Compound; Space group; Case; Method; Remark; Result
monoclinic C16H14S4; #14; -; r2SCAN+rVV10; -; "2p orbital population per C atom (occupied states) 3.1; 1s orbital population per H atom (occupied states) 0.7; centroid of the occupied H 1s PDOS (E_VBM = 0) -5.85 eV; 3p orbital population per S atom (occupied states) 4.2; centroid of the occupied S 3p PDOS (E_VBM = 0) -2.43 eV"
C12H8MnN4S2; C2/c; -; r2SCAN+rVV10; -; electron effective mass 3.10 mₑ
triclinic ordered Ba0.5Ca0.5Zr4P6O24; #2; -; r2SCAN+rVV10; -; B0 53 GPa
tetragonal Y2CoIn8; #123; neutral V_Y defect, Y-rich conditions; r2SCAN; -; "unrelaxed formation energy E_f 2.60 eV; ΔM_tot 0.2 Bohr magnetons"
tetragonal K2AuO2; #139; -; r2SCAN; -; "conduction-band density-of-states effective mass 10 mₑ; Nc at 300 K 8.3e+20 per cm³; energy offset of the next same-spin conduction band 2.61 eV; effective mass of a hole (m*h) 5.5 mₑ; DOS effective mass m*_DOS (holes) 5.1 mₑ; effective density of states in the valence band at 300 K 2.9e+20 per cm³"
tetragonal Hf3GeO8; #121; -; WC; doubtful: it includes the strain energy of another functional's geometry; formation enthalpy -3.2 eV/atom
Y4PS3; Cmmm; -; r2SCAN; -; formation enthalpy -2.2 eV/atom
tetragonal HfPtMn; #107; -; TM; -; "near-Fermi-level density of states (DOS, window half-width ≈ 0.4 eV) 0.617 states/eV per atom; maximum atom-resolved spin moment 3.332 Bohr magnetons"
rhombohedral CdTl4Sb4Te; #160; -; HSE12s; -; computed band gap 0.0 eV
monoclinic Rb2Li4Gd4S9; #12; 155Gd Mössbauer effect; r2SCAN; -; average isomer shift relative to the SmPd3 source 0.51 mm/s
monoclinic Ca7NbSi4O17F; #7; hole self-trapping; r2SCAN; -; "self-trapping energy EST 1.06 eV; level energy relative to the VBM (E − E_VBM) 2.55 eV; distortion energy E_dist 1.49 eV"
chalcopyrite-type LiPN2; -; (101) surface plane, terminated by a half-occupied layer of N over Li; r2SCAN; -; surface energy per unit area 2.3 J/m^2
monoclinic Sr2AlSiP; #11; free carriers (electrons); r2SCAN+SOC; The undoped crystal's own electrons and holes change the coefficient by 10 μV/K or more up to 10¹⁹ per cm³ at 600 K and up to 10²⁰ at 900 K, and the second set's often at heavier doping and lower temperature too. Those values, of which some even have their sign reversed, hang on the gap, and on giving electrons and holes the same relaxation time. r2SCAN usually makes a gap too narrow. HSE06 gives these bands a gap of 0.73 eV; "Seebeck coefficient at 600 K and a carrier concentration of 1e+18 cm⁻³ -138 μV/K; Seebeck coefficient at 600 K and a carrier concentration of 1e+19 cm⁻³ -418 μV/K; Seebeck coefficient at 600 K and a carrier concentration of 1e+20 cm⁻³ -244 μV/K; Seebeck coefficient at 600 K and a carrier concentration of 1e+21 cm⁻³ -79 μV/K"
rhombohedral SrAgTiNbO6; #146; -; r2SCAN; -; volume 12 Å^3/atom
orthorhombic Th5Ge4Se; #71; (105) surface plane; r2SCAN; -; E_vac − EF 3.4 eV
zinc blende GaSb; #216; (Be_Ga–V_Sb) defect complex; r2SCAN; -; "metastable charge-state transition level (+/2+) referenced to the VBM 0.02 eV; metastable acceptor ionization energy (-/0) 0.42 eV"
tetragonal ScZr3Sb2; #107; -; r2SCAN; without LO-TO splitting; highest Γ-point phonon frequency 247 1/cm
grossular (Ca3Al2Si3O12); -; V_Ca defect; r2SCAN with HSE06 band edges; further charges may be stable; emission FWHM at 300 K for electron capture in charge state -1 0.79 eV
rhombohedral Li2HfCl6; #148; uniaxial strain ∥ [11-20]: -3%; PET-OMat-S+D3(BJ) (machine-learned potential); -; lowest optical-branch frequency at the BZ center (negative for an imaginary mode) 88.33 1/cm
ZrTe3 (001) [P21/m] grown on MgO (100) [Fm-3m]; -; -; r2SCAN+rVV10; -; "minimum distance across the interface d_min 3.31 angstrom; interfacial dipole -0.0846 eV"
orthorhombic Cr5Rh6Si; #71; -; r2SCAN; -; maximum sphere-projected spin moment 2.92 Bohr magnetons
tetragonal HfCo2Pd; #123; -; r2SCAN; -; "reflectance at a wavelength of 450 nm 58 %; reflectance at a wavelength of 550 nm 59 %; reflectance at a wavelength of 633 nm 55 %; reflectance at a wavelength of 650 nm 54 %"
orthorhombic Cs(NH3)NH2; #62; -; HSE06; -; "ion-clamped dielectric constant 2.58; real part of the refractive index 1.61; Δn 0.098; R (below Eg) 0.054; electronic dipole polarizability 7.98 Å³ per formula unit"
BeAs2; C2/c; holes; r2SCAN+SOC; The undoped crystal's own electrons and holes change the coefficient by 10 μV/K or more up to 10¹⁸ per cm³ at 600 K and up to 10¹⁹ at 900 K, and the second set's often at heavier doping and lower temperature too. Those values hang on the gap, and on giving electrons and holes the same relaxation time. r2SCAN usually makes a gap too narrow. HSE06 gives these bands a gap of 0.92 eV; "highest power factor normalised by the relaxation time at 300 K 8.3 ×10¹⁰ W/(m K² s); highest power factor normalised by the relaxation time at 600 K 28 ×10¹⁰ W/(m K² s); highest power factor normalised by the relaxation time at 900 K 51 ×10¹⁰ W/(m K² s)"